| Compound | Symmetry | System | Functional | Calculated band gap Eg [eV] |
|---|---|---|---|---|
| BiSbAs₂ | R3m | -1% [1-100] uniaxial strain | HSEsol | 0.00 |
| RbLiNpBr₆ | P-31c | - | HSE06 hybrid DFT | 3.25 |